Calculated properties

With MS2, we obtain for half-Heusler HfCoSb (F-43m) a unit-cell volume of 215.0 Å³, a number of formula units Z of 4 and a volume per atom of 17.92 Å³.

Calculations on Mo₂PbCaO₈ (I4̄) with DFT (PBEsol) yield a volume of the conventional unit cell of 329.1 Å³, a number of atoms in the cell of 24 and a volume per atom of 13.71 Å³.

Calculations on Pb₅S₄Se (R3̄m) with DFT (PBEsol) yield a volume of the conventional unit cell (hexagonal axes) of 786.4 Å³ and a number of formula units Z of 3.

Calculations on ReK₂P₂ (Ibam) with r²SCAN+rVV10 yield a unit cell volume (20 atoms) of 538.4 Å³.

With r2SCAN meta-GGA, we obtain for FeWNb₁₄ (Cmmm) a volume of the conventional unit cell (Z = 2) of 559.0 Å³.

With HISS, we obtain for cubic barium plutonate a unit-cell volume (Z = 1) of 84.21 Å³ and a volume per atom of 16.84 Å³.

With rMS-RPBEl, we obtain for AlNiRuTi (F4̄3m) a volume of the unit cell (16 atoms) of 213.8 Å³ and a volume per atom of 13.37 Å³.

With r2SCAN meta-GGA, we obtain for AlCuAgNi (Pmmm) a unit-cell volume of 52.59 Å³ and a number of formula units Z of 1.

Calculations on CaLa2Bi2 (P4/mbm) with r2SCAN meta-GGA yield a cell volume of 342.9 Å³ and a number of formula units Z of 2.

With r2SCAN meta-GGA, we obtain for BiAgFr₂F₆ (Fm3̄m) a unit cell volume (Z = 4) of 836.4 Å³ and a volume per atom of 20.91 Å³.

Calculations on C₂₄H₂₀N₂O₆ (P1̄) with r²SCAN+rVV10 yield a volume of the conventional unit cell (52 atoms) of 474.2 Å³.

With DFT (PBEsol), we obtain for Hf₃CeO₈ (Pm3̄m) a unit cell volume of 133.8 Å³ and a number of atoms in the cell of 12.

With HSE06 hybrid DFT, we obtain for Hf4Mo (R-3m) a unit cell volume (hexagonal axes, Z = 3) of 312.5 Å³.

Calculations on Mn₇Ni₄CdF₂₄ (P312) with HSE06 hybrid DFT yield a unit-cell volume of 450.4 Å³, a number of atoms in the cell of 36 and a volume per atom of 12.51 Å³.

Calculations on Pt₃PdS₈ (C2/m) with PET-OMat-S (machine-learned potential) yield a conventional cell volume (Z = 2) of 433.5 Å³.

Calculations on NiPdGeSi (P2₁) with DFT (PBEsol) yield a unit cell volume of 111.4 Å³ and a number of atoms in the cell of 8.

With DFT (PBE), we obtain for Si2GeO6 (C222) a unit cell volume of 268.1 Å³, a number of atoms in the cell of 18 and a volume per atom of 14.89 Å³.

With PBE+U, we obtain for Ac₂MnNiO₆ (R3̄) a unit cell volume (hexagonal axes, 30 atoms) of 377.1 Å³.

Calculations on Hf₄ScN₅ (Immm) with r2SCAN meta-GGA yield a cell volume V (20 atoms) of 230.4 Å³.

Calculations on Hf2TiNiSi4 (Pm) with DFT (PBEsol) yield a cell volume (8 atoms) of 122.8 Å³.

With rev-vdW-DF2, we obtain for SnMoS3Se (C2/m) a unit cell volume (24 atoms) of 508.5 Å³.

With r²SCAN+rVV10, we obtain for C₈H₁₀N₂ (P2₁/c) a unit cell volume (Z = 2) of 333.5 Å³.

Calculations on NbCuCs₂Te₄ (Fddd) with r2SCAN meta-GGA yield a conventional cell volume of 2607 Å³, a number of formula units Z of 8 and a volume per atom of 40.73 Å³.

Calculations on C₂H₈Br₂CdN₄S₂ (Pnma) with r²SCAN+rVV10 yield a unit-cell volume (76 atoms) of 1002 Å³ and a volume per atom of 13.19 Å³.